Computed values

## tetragonal SrTiO3 [I4/mcm], Mg on Ti's site
HSE06 results
remark: sensitive to the host's soft mode; the perfect host can distort, which the reference lacks; the host may rearrange around Mg_Ti(0); shallow levels aren't counted
highest stable charge: 0 e

## TiPdSi [P21/m]
r2SCAN results
resistivity times mean free path along worst axis: 66.7 ×10⁻¹⁶ Ω m²

## Ti6CoZn [I4/mmm]
r2SCAN results
quadrupole coupling size (Zn): 3.68 MHz
highest NQR line (Zn): 1.10 MHz

## Cu2GaAlSeS3 [P1]
r2SCAN results
electron effective mass: 0.20 electron masses

## Sn2MoWO8 [Pmm2], 2 + 2 superlattice
PBEsol results
reflectance at 589 nm: 13.58 %
refractive index at 589 nm: 0.983
extinction coefficient at 589 nm: 0.786
refractive index at 193 nm: 1.696
extinction coefficient at 193 nm: 1.041

## Ba2PtAg2 [C2/m]
r2SCAN results
elastic constant (C46): 0.1 GPa

## Ba2CaSeO6 [Fm-3m], valence-band holes
HSE06 with spin–orbit coupling results
Seebeck coefficient at 600 K (doping 1e+18 per cm³): 828 μV/K
Seebeck coefficient at 600 K (doping 1e+19 per cm³): 630 μV/K
Seebeck coefficient at 600 K (doping 1e+20 per cm³): 432 μV/K
Seebeck coefficient at 600 K (doping 1e+21 per cm³): 234 μV/K

## CH3NH3AsO2·H2O [P21]
r2SCAN+rVV10 results
field gradient Vzz (N): 2.95 ×10²¹ V/m²
field gradient's asymmetry (N): 0.52
quadrupole coupling size (N): 1.46 MHz
highest NQR line (N): 1.29 MHz

## Ta2FePtSn2 [I-42d]
r2SCAN results
shear modulus: 81.3 GPa
Young's modulus: 212 GPa
Poisson ratio: 0.31
density: 12.5 g/cm³
hydrostatic bulk modulus: 182 GPa
universal anisotropy index: 0.01

## Cs2PbCl2At2 [I4/mmm], +2% uniaxial strain along [110]
MS2 results
calculated band gap: 2.36 eV

## Zr5C4N [R-3m]
r2SCAN results
resistivity rise at 300 K: 0.50 % per K
resistivity at 77 K: 1.2 μΩ cm
resistivity of 8nm wire along best of three axes at 300 K: 44 μΩ cm
current weighted mean free path at 300 K: 13 nm
Drude lifetime at 300 K: 15 fs
electronic thermal conductivity by Wiedemann Franz at 300 K: 35 W/(m K)

## Co3Ni2O8 [C2/m], neutral V_Ni, 26-atom cell
PBEsol results
remark: doubtful
spin polarisation near the Fermi level: -17.15 %
net spin moment of the cell: 7.318 μB

## Cr4MnAl [P4/mmm]
r2SCAN results
unscreened plasma energy of free electrons: 2.62 eV
least unscreened plasma energy over polarisations: 2.40 eV
lowest plasmon: 16.10 eV
sunlight absorbed by an opaque piece: 50 %
daylight through a 10 nm film: 23 %
width of hyperbolic range: 0.00 eV

## ZnSnAsSb [R3m]
r2SCAN results
lowest optical phonon at the zone centre (negative if imaginary): 43.29 cm⁻¹
mean lattice thermal conductivity at 300 K: 10.40 W/(m K)
lattice thermal conductivity across the c axis at 300 K: 12.76 W/(m K)
lattice thermal conductivity along the c axis at 300 K: 5.684 W/(m K)
mean lattice thermal conductivity at 300 K with a single isotope of each element: 10.67 W/(m K)

## anatase-type ZrO2, +1.2% biaxial strain in the (110) plane
HSE06 results
calculated band gap: 5.59 eV
experiment: unstrained ZrO2 (phase not stated): band gap = 5.8 eV (indirect)

## GdRu2 [P63/mmc]
HSE06+D3 results
volume: 17.0 Å³ per atom

## 2H-CuAlO2 [P63/mmc], Mg_Al, in the growth that favours it most
r2SCAN with HSE06 band edges results
remark: further charges may be stable
formation energy with Fermi level in mid gap: -0.43 eV

## ordered Hf0.75Ti0.25O2 [P-1], Ti_i
r2SCAN with HSE06 band edges results
remark: further charges may be stable
unpaired electrons (charge +4): 0.00
unpaired electrons (charge +3): 1
unpaired electrons (charge +2): 0.00

## SrCuScS3 [Cmcm], N_S, site 4c at 0 0.93 0.25
DD-RSH-CAM results
transition level above valence band (+2/-1): 0.42 eV
transition level below conduction band (+2/-1): 1.97 eV

## K2CrSnF6 [C2/m]
r2SCAN+U results
volume: 16.7 Å³ per atom

## AgGaSnS4 [I-4], at 300 K
r2SCAN+rVV10 results
frequency below which heat is carried (50%): 31 cm-1
frequency below which heat is carried (90%): 78 cm-1

## Sc6Pt5In [Cmmm]
r2SCAN results
wavelength (dip in reflectance): 430 nm
reflectance (dip in reflectance): 26 %

## Ga2GeTe [I-42d], +2% biaxial strain in the (001) plane
PBEsol results
lowest optical phonon at the zone centre (negative if imaginary): 55.18 cm⁻¹

## Al4CON2 [I-42m], n-type conduction
HSE06 with spin–orbit coupling results
Seebeck coefficient at 600 K (doping 1e+18 per cm³): -465 μV/K
Seebeck coefficient at 600 K (doping 1e+19 per cm³): -270 μV/K
Seebeck coefficient at 600 K (doping 1e+20 per cm³): -105 μV/K